{"formula": "Sc5IrAu2", "sg": "Pbam, No. 55", "xc": "r2SCAN", "mean interband ε2 from 800 to 2500 nm": 32}
{"formula": "TlCuAsSe3", "sg": "P21/m", "xc": "r2SCAN+rVV10", "mean interband ε2 from 800 to 2500 nm": 12}